First-principles data

Q: What does PBE+D3(BJ) give for AlBN2 (P-6m2)?
A: The unit cell volume is 52.56 Å³, the number of formula units Z is 1 and the volume per atom is 13.14 Å³.

Q: What does optB88-vdW give for Lu2Y2GaN5 (R-3m) (remark: doubtful: the cell isn't fully relaxed)?
A: The cell volume V (hexagonal axes, 30 atoms) is 396.7 Å³ and the volume per atom is 13.22 Å³.